We ran hybrid DFT (HSE06) on LiMn2SbO6 (space group R3) and found that its largest absolute integrated magnetization in any Mn atomic sphere is 4.14 Bohr magnetons.
When Rb2MoOCl5 (space group I4mm) is calculated with hybrid DFT (HSE06), the largest absolute integrated magnetization in any Mo atomic sphere is 0.41 Bohr magnetons.
We ran hybrid DFT (HSE06) on La5MgRe3O16 (space group P-1) and found that its largest absolute integrated magnetization in any Re atomic sphere is 0.88 Bohr magnetons.
We ran hybrid DFT (HSE06) on Cu4Mg2V6O21 (space group P1) and found that its largest absolute integrated magnetization in any Cu atomic sphere is 0.76 Bohr magnetons.